Simulation summary

Q: What does HSE06 give for Cu3Er2KSe5 (space group Cmcm) (remark: 4f levels left out)?
A: The theoretical band gap is 1.95 eV.

Task: estimate the SevenNet-l3i5 (machine-learned potential) result for Ba2Co2OSe2F2 (space group I4/mmm).
Answer: lowest optical phonon at the zone centre (negative if imaginary) 57.92 cm⁻¹

Q: What does SevenNet-l3i5 (machine-learned potential) give for PdSrCl6 (space group R-3)?
A: The energy of formation is -1.12 eV/atom.

Q: What does LDA give for Y3Tl (space group Pm-3m) (+1.5% biaxial strain in the (111) plane, other dimensions held)?
A: The lowest optical phonon at the zone centre (negative if imaginary) is 80.16 cm⁻¹.

Q: What does r2SCAN+rVV10 give for La(001) on VB(101) (CrB structure)?
A: The work of separation is 2.98 J/m², the work of adhesion (at most twice the metal's surface energy) is 1.68 J/m², the contact angle is 0 degrees and the spacing is 2.08 Å.

Task: estimate the PBEsol, with HSE06's band energies result for WTeSe (space group R3m) (carriers: electrons) (remark: not converged).
Answer: electron mobility from full matrix elements, along the best axis 630 cm²/(V s), electron mobility in the basal plane, where the crystal is tetragonal, trigonal or hexagonal 630 cm²/(V s), electron mobility along c, where the crystal is tetragonal, trigonal or hexagonal 350 cm²/(V s) and momentum relaxation time of electrons 140 fs

Q: What does Boltzmann equation in r2SCAN+rVV10 give for SnHgTl2Te4 (space group I-42m)?
A: The share of the lattice thermal conductivity that is tunnelling between modes at 300 K by the Boltzmann equation in r2SCAN is 22.32 %, the ratio of the best direction's lattice thermal conductivity to the worst's at 300 K by the Boltzmann equation in r2SCAN is 1.83, the lattice thermal conductivity in its worst direction at 300 K by the Boltzmann equation in r2SCAN is 0.24 W/(m K), the mean width of the phonons, as a share of their frequency, at 300 K by the Boltzmann equation in r2SCAN is 7.91 % and the mean lattice thermal conductivity at 300 K by the Boltzmann equation in r2SCAN is 0.30 W/(m K).

Task: estimate the r²SCAN result for Pd4P (space group I41/a) (remark: metallic, and in good metals electrons carry most of the heat).
Answer: bulk over shear modulus 4.38, longitudinal sound speed 4.59 km/s, transverse sound speed 1.92 km/s, mean sound speed 2.17 km/s, Debye temperature 263 K and minimum lattice thermal conductivity 0.78 W/(m K)
As measured, Pd4P (amorphous) has a longitudinal speed of sound of 4.3 km/s (ultrasonic) and a transverse speed of sound of 1.63 km/s (ultrasonic).

Task: estimate the r2SCAN with HSE06 band edges result for WSi2 on SiGe(110).
Answer: electron barrier 0.71 eV and hole barrier 0.32 eV

Q: What does r2SCAN + spin-orbit coupling give for electrons in GaTaF6 (space group Fm-3m) (remark: The electrons are so heavy that they may hop rather than move in bands, which the calculation assumes)?
A: The highest power factor over relaxation time (300 K) is 5.7 ×10¹⁰ W/(m K² s), the highest power factor over relaxation time (600 K) is 3.8 ×10¹⁰ W/(m K² s) and the highest power factor over relaxation time (900 K) is 2.7 ×10¹⁰ W/(m K² s).

Task: estimate the GGA-PBEsol result for SnPtPd2 (space group P4/mmm) (-4.5% biaxial strain parallel to (001), zero out-of-plane strain) (remark: doubtful: the average over energy may be far from the value at the Fermi level itself, and can even change the other way).
Answer: density of states within about 0.2 eV of the Fermi level 0.280 states/eV per atom

Task: estimate the r²SCAN result for Pd12Mg3Sc (space group P4/mmm).
Answer: bulk modulus 147 GPa